{"formula": "AgNi(SO4)F", "sg": "P-1", "xc": "r2SCAN+U", "Néel point [K]": 20, "T_ord (mean field) [K]": 44, "Curie-Weiss temperature θ_CW [K]": -39, "magnon bandwidth [meV]": 12, "maximum spin-wave velocity [km s⁻¹]": 5.7, "smallest spin wave velocity [km s⁻¹]": 1.6}
{"formula": "YPt4In4", "sg": "P63/mmc", "xc": "r²SCAN", "unscreened free-electron (Drude) plasma energy [eV]": 5.06, "minimum principal-axis bare plasma energy ħω_p,min [eV]": 2.74, "lowest-energy plasmon [eV]": 12.35, "−ε_1/ε_2 at 633 nm": 0.31, "solar-weighted absorptance of an optically thick sample [%]": 40, "visible transmittance T_vis at a film thickness of 10 nm [%]": 31}
{"formula": "zinc platinum oxide ZnPt3O6", "sg": "Cmmm", "case": "hole transport", "xc": "r2SCAN + SOC", "remark": "The undoped crystal's own electrons and holes change the coefficient by 10 μV/K or more up to 10¹⁹ per cm³ at 600 K and up to 10²⁰ at 900 K, and the second set's often at heavier doping and lower temperature too. Those values hang on the gap, and on giving electrons and holes the same relaxation time. r2SCAN usually makes a gap too narrow. HSE06 gives these bands a gap of 1.12 eV", "peak relaxation-time-normalized power factor at 300 K [×10¹⁰ W/(m K² s)]": 40, "peak relaxation-time-normalized power factor at 600 K [×10¹⁰ W/(m K² s)]": 56, "peak relaxation-time-normalized power factor at 900 K [×10¹⁰ W/(m K² s)]": 67}
{"formula": "tantalum tin arsenide Ta4SnAs5", "sg": "C2/m", "xc": "r2SCAN+rVV10", "ΔH_f [eV atom⁻¹]": -0.5}
{"formula": "Pt-Au-Sn compound Pt2AuSn4", "sg": "R-3m", "xc": "r²SCAN", "shear modulus μ [GPa]": 27.7, "elastic modulus [GPa]": 76.3, "negative ratio of transverse to axial strain": 0.38, "density ρ [g/cm3]": 11.4, "B [GPa]": 105, "elastic anisotropy (universal index)": 1.3}
{"formula": "Co-Ni-Cu-Sn compound Co2NiCu3Sn2", "sg": "Pm", "xc": "r²SCAN", "magnetization M [μB/atom]": 0.4}
{"formula": "Fe-Ni-Ga compound Fe2NiGa", "sg": "I4/mmm", "xc": "PET-OMat-S (machine-learned potential)", "modulus of rigidity (Hill average) [GPa]": 46.29, "Young's modulus (Voigt–Reuss–Hill average) [GPa]": 125.5, "elastic stiffness coefficient c11 [GPa]": 167.7, "elastic stiffness coefficient c12 [GPa]": 159.1, "elastic stiffness coefficient c13 [GPa]": 109.8, "elastic stiffness coefficient c33 [GPa]": 209.0}
{"formula": "amorphous Hf68Si21La11 oxide", "xc": "r2SCAN+rVV10", "remark": "a learned potential made the glass", "density ρ [g/cm3]": 7.52}
{"formula": "FeMo6Se8", "sg": "P1", "xc": "r²SCAN", "magnetization M [μB/atom]": 0.0}
{"formula": "ordered K0.25Li0.75CaCl3", "sg": "Im-3", "xc": "r2SCAN+rVV10", "Bader volume averaged over K sites [Å^3]": 23.0, "Bader volume averaged over Li sites [Å^3]": 4.4, "Bader volume averaged over Ca sites [Å^3]": 12.8, "Bader volume averaged over Cl sites [Å^3]": 34.2}
{"formula": "La2NiRh3Ga4", "sg": "P-4m2", "xc": "r²SCAN", "shear modulus μ [GPa]": 22.5, "elastic modulus [GPa]": 63.5, "negative ratio of transverse to axial strain": 0.41, "density ρ [g/cm3]": 8.29, "B [GPa]": 115, "elastic anisotropy (universal index)": 1.4}
{"formula": "CuPd2Br6", "sg": "C2/c", "xc": "r2SCAN+U+rVV10", "principal EFG component V_zz at the Cu site [×10²¹ V/m²]": -5.00, "η_Q(Cu)": 0.01, "unsigned quadrupole coupling constant (QCC) of Cu [MHz]": 26.6, "max. NQR freq. (Cu) [MHz]": 13.3}
{"formula": "Sb2Te3(0001) with a Nb3Si2(111) overlayer", "xc": "r2SCAN+rVV10", "d_min (film–substrate) [Å]": 2.65, "interface dipole Δ [eV]": -0.63}
{"formula": "LaGaO3 (lanthanum gallate)", "sg": "Imma", "case": "electron carriers", "xc": "HSE06 + SOC", "S (900 K, doping 1e+18 cm⁻³) [μV/K]": -524, "S (900 K, doping 1e+19 cm⁻³) [μV/K]": -328, "S (900 K, doping 1e+20 cm⁻³) [μV/K]": -150}
{"formula": "Fe2N (diiron nitride)", "sg": "P-3m1", "xc": "WC", "magnetization M [μB/atom]": 1.1, "experimental value": "Fe2N (ζ, Pbcn): saturation moment per atom = 0.033 μB"}
{"formula": "Ca-Mg-Al compound CaMg2Al", "sg": "Cmcm", "xc": "r²SCAN", "Bader volume averaged over Ca sites [Å^3]": 16.7, "Bader volume averaged over Mg sites [Å^3]": 16.0, "Bader volume averaged over Al sites [Å^3]": 52.1}